DFT results

| Crystal | Space group | Method | Result |
|---|---|---|---|
| orthorhombic Ba4GaSi3 | #25 | r2SCAN | field gradient Vzz (Ga) 3.11 ×10²¹ V/m²; field gradient's asymmetry (Ga) 0.57; quadrupole coupling size (Ga) 12.9 MHz; highest NQR line (Ga) 6.78 MHz |
| tetragonal La2CuAu3Ga4 | #115 | r2SCAN | field gradient Vzz (La) 5.91 ×10²¹ V/m²; field gradient's asymmetry (La) 0.07; quadrupole coupling size (La) 29.4 MHz; highest NQR line (La) 6.31 MHz; field gradient Vzz (Cu) -0.38 ×10²¹ V/m²; field gradient's asymmetry (Cu) 0.00 |
| tetragonal Pr2Mn2O3Se2 | #139 | r2SCAN | field gradient Vzz (Mn) -8.44 ×10²¹ V/m²; field gradient's asymmetry (Mn) 0.01; quadrupole coupling size (Mn) 67.3 MHz; highest NQR line (Mn) 20.2 MHz; field gradient Vzz (Se) 1.27 ×10²¹ V/m²; field gradient's asymmetry (Se) 0.00 |
| orthorhombic Ti5In | #65 | r2SCAN | field gradient Vzz (In) 4.34 ×10²¹ V/m²; field gradient's asymmetry (In) 0.14; quadrupole coupling size (In) 81.0 MHz; highest NQR line (In) 13.5 MHz |
| triclinic CaLa2FeO6 | #2 | r2SCAN+U | field gradient Vzz (Ca) 2.59 ×10²¹ V/m²; field gradient's asymmetry (Ca) 0.06; quadrupole coupling size (Ca) 2.56 MHz; highest NQR line (Ca) 0.548 MHz; field gradient Vzz (La) 12.2 ×10²¹ V/m²; field gradient's asymmetry (La) 0.03 |
| rhombohedral CoNi2Pd | #160 | r2SCAN | field gradient Vzz (Co) 0.31 ×10²¹ V/m²; field gradient's asymmetry (Co) 0.00; quadrupole coupling size (Co) 3.13 MHz; highest NQR line (Co) 0.671 MHz; field gradient Vzz (Pd) 1.24 ×10²¹ V/m²; field gradient's asymmetry (Pd) 0.00 |
| monoclinic SrVO(PO4) | #15 | r2SCAN+U | field gradient Vzz (Sr) 9.39 ×10²¹ V/m²; field gradient's asymmetry (Sr) 0.73; quadrupole coupling size (Sr) 69.3 MHz; highest NQR line (Sr) 11.0 MHz; field gradient Vzz (V) -13.1 ×10²¹ V/m²; field gradient's asymmetry (V) 0.74 |
| tetragonal La4In | #87 | r2SCAN | field gradient Vzz (La) -11.7 ×10²¹ V/m²; field gradient's asymmetry (La) 0.33; quadrupole coupling size (La) 58.1 MHz; highest NQR line (La) 12.3 MHz; field gradient Vzz (In) -0.41 ×10²¹ V/m²; field gradient's asymmetry (In) 0.00 |
| monoclinic SrSc4Si5O17 | #11 | r2SCAN | field gradient Vzz (Sr) 6.40 ×10²¹ V/m²; field gradient's asymmetry (Sr) 0.72; quadrupole coupling size (Sr) 47.2 MHz; highest NQR line (Sr) 7.52 MHz |
| rhombohedral Mg4PdZn2 | #166 | r2SCAN | field gradient Vzz (Pd) 1.30 ×10²¹ V/m²; field gradient's asymmetry (Pd) 0.00; quadrupole coupling size (Pd) 20.7 MHz; highest NQR line (Pd) 6.20 MHz; field gradient Vzz (Zn) -0.40 ×10²¹ V/m²; field gradient's asymmetry (Zn) 0.00 |
| orthorhombic Mn2Ni3Pt3 | #47 | r2SCAN | field gradient Vzz (Mn) 1.12 ×10²¹ V/m²; field gradient's asymmetry (Mn) 0.90; quadrupole coupling size (Mn) 8.94 MHz; highest NQR line (Mn) 2.40 MHz |
| orthorhombic RhPt2Zn | #65 | r2SCAN | field gradient Vzz (Rh) 6.92 ×10²¹ V/m²; field gradient Vzz (Zn) 3.01 ×10²¹ V/m²; field gradient's asymmetry (Zn) 0.20; quadrupole coupling size (Zn) 8.88 MHz; highest NQR line (Zn) 2.64 MHz |
| monoclinic GdGaGe2O7 | #14 | r2SCAN | field gradient Vzz (Gd) 6.20 ×10²¹ V/m²; field gradient's asymmetry (Gd) 0.44; quadrupole coupling size (Gd) 190 MHz; highest NQR line (Gd) 98.2 MHz; field gradient Vzz (Ga) 5.03 ×10²¹ V/m²; field gradient's asymmetry (Ga) 0.93 |
| orthorhombic MnSn2 | #70 | r2SCAN | field gradient Vzz (Mn) -4.68 ×10²¹ V/m²; field gradient's asymmetry (Mn) 0.01; quadrupole coupling size (Mn) 37.4 MHz; highest NQR line (Mn) 11.2 MHz |
| orthorhombic La3Mg2Au3Al | #38 | r2SCAN | field gradient Vzz (Mg) 0.53 ×10²¹ V/m²; field gradient's asymmetry (Mg) 0.29; quadrupole coupling size (Mg) 2.53 MHz; highest NQR line (Mg) 0.748 MHz; field gradient Vzz (Al) 0.45 ×10²¹ V/m²; field gradient's asymmetry (Al) 0.48 |
| orthorhombic La4AlSn3 | #25 | r2SCAN | field gradient Vzz (Al) 1.85 ×10²¹ V/m²; field gradient's asymmetry (Al) 0.92; quadrupole coupling size (Al) 6.55 MHz; highest NQR line (Al) 1.75 MHz |